Computed values

GaAlP2 (P-4m2) was studied in GGA-PBEsol, where its lattice parameter a equals 3.859 Å, its c equals 5.452 Å, its D_calc equals 3.245 g/cc and its avg. NN distance rNN equals 2.362 Å.

Within GGA-PBEsol, CoCu (R-3m) is found to have a lattice parameter a of 2.468 Å, a c of 12.47 Å, a D_calc of 9.274 g/cc, an avg. NN distance rNN of 2.468 Å and a shortest nearest-neighbor distance of 2.468 Å.

alpha-NiS (P63/mmc) was studied in GGA-PBEsol, where its lattice parameter a equals 3.406 Å, its c equals 5.078 Å, its D_calc equals 5.910 g/cc and its avg. NN distance rNN equals 2.340 Å. In the lab, it shows a = 3.43, c = 5.33 Å (B8, high-temperature modification) and a density of 5.5 g/cm³ (NiAs type).

fluorite-type SrCl2 (at 3 GPa) was studied in GGA-PBEsol, where its lattice parameter a equals 6.761 Å, its D_calc equals 3.407 g/cc, its avg. NN distance rNN equals 2.928 Å, its shortest bond length from Sr to its first coordination sphere equals 2.928 Å, its longest Sr–X distance (X = first-shell neighbor) equals 2.928 Å and its relative volume variation equals -6.496 %. Experiment gives SrCl2 (C1 (fluorite or antifluorite type), Fm-3m) at ambient pressure a = 6.98 Å. Experiment gives SrCl2 (cubic, Fm-3m) at ambient pressure a density of 3.05 g/cm³.

Within GGA-PBEsol, InP (+2.4% strain applied along the [111] axis) is found to have a lattice parameter a of 5.908 Å, a D_calc of 4.700 g/cc, an avg. NN distance rNN of 2.552 Å, a shortest bond length from In to its first coordination sphere of 2.552 Å, a longest In–X distance (X = first-shell neighbor) of 2.576 Å and an average transverse strain of -0.543 %. When unstrained InP (cubic -43m, F-43m) is measured, the density is 4787 kg/m³. When unstrained InP (zincblende, F-43m) is measured, a = 5.869 Å (table headed low temperature).

Within GGA-PBEsol, hcp Rh (P63/mmc) is found to have a lattice parameter a of 2.696 Å, a c of 4.344 Å, a D_calc of 12.50 g/cc, an avg. NN distance rNN of 2.672 Å and a shortest nearest-neighbor distance of 2.672 Å. Experiment gives Rh (Fm-3m) a density of 12500 kg/m³, or 12.5 g/cm³ (293 K).

rocksalt BaSe (Fm-3m) was studied in GGA-PBEsol, where its lattice parameter a equals 6.557 Å, its D_calc equals 5.096 g/cc, its avg. NN distance rNN equals 3.279 Å, its shortest bond length from Se to its first coordination sphere equals 3.279 Å and its longest Se–X distance (X = first-shell neighbor) equals 3.279 Å. Experiment gives BaSe (Fm-3m) a = 6.593 Å (NaCl type, 298 K) and a density of 5.02 g/cm³ (B1).

AlB2-type YB2 (P6/mmm) (at 6 GPa) was studied in GGA-PBEsol, where its lattice parameter a equals 3.239 Å, its c equals 3.781 Å, its D_calc equals 5.344 g/cc, its avg. NN distance rNN equals 2.133 Å, its shortest bond length from B to its first coordination sphere equals 1.870 Å and its longest B–X distance (X = first-shell neighbor) equals 1.870 Å. As measured, YB2 (AlB2 type, P6/mmm) at ambient pressure has a = 3.304, c = 3.846 Å and a density of 5.07 g/cm³ (X-ray density).